DFT results

| formula | symmetry | method | result |
|---|---|---|---|
| SnZnLi2S3Se | P1, #1 | DFT (PBEsol) | unit cell volume (8 atoms) 173.9 Å³ |
| Rb3BAs2 | C2/c, #15 | DFT (LDA) | cell volume V (Z = 4) 761.1 Å³ |